Computed values

Crystal	Space group	Method	Result
Nb3Co2Al3	P-62m	PET-OMat-S (machine-learned potential)	conventional cell volume 124.5 Å³; number of atoms in the cell 8
Ti4NbO8	Cm	r²SCAN+U+rVV10	conventional cell volume 298.0 Å³; number of formula units Z 2
Li2AgAsI6	R-3	SevenNet-l3i5 (machine-learned potential)	conventional cell volume (hexagonal axes) 975.2 Å³; number of formula units Z 3; volume per atom 32.51 Å³
C6H17BiN2O5	P-1	rVV10	conventional cell volume (62 atoms) 547.0 Å³
Bi10Ti12O39	P3	r²SCANh	conventional cell volume (Z = 1) 811.3 Å³
Ba2FeO2F2	I4/mmm	SevenNet-l3i5 (machine-learned potential)	conventional cell volume (Z = 2) 242.5 Å³
huntite-type DyAl3(BO3)4	-	r2SCAN meta-GGA	conventional cell volume (hexagonal axes) 538.8 Å³; number of atoms in the cell 60
Ca8AgPd3	P422	SG4	conventional cell volume 330.5 Å³; number of formula units Z 1; volume per atom 27.54 Å³
Ta2CrRu	Fm-3m	DFT (PBEsol)	conventional cell volume (16 atoms) 238.5 Å³
PbTiO3	R3m	r2SCAN meta-GGA	conventional cell volume (hexagonal axes, Z = 3) 187.9 Å³; volume per atom 12.52 Å³
Zn3MnO4	P3m1	r²SCAN+U+rVV10	conventional cell volume 192.8 Å³; number of atoms in the cell 16; volume per atom 12.05 Å³
VIr3	P63/mmc	DFT (PBE)	conventional cell volume (8 atoms) 112.4 Å³
PbBiO2I	C2/m	HSE06 hybrid DFT	conventional cell volume 456.6 Å³; number of atoms in the cell 20
LaRuSiO5	P-1	r2SCAN meta-GGA	conventional cell volume 390.7 Å³; number of atoms in the cell 32
Zr7O11N2	P1	r2SCAN meta-GGA	conventional cell volume (Z = 2) 470.0 Å³
BiInOS2	P4/nmm	r²SCAN+D3(BJ)	conventional cell volume 196.5 Å³; number of formula units Z 2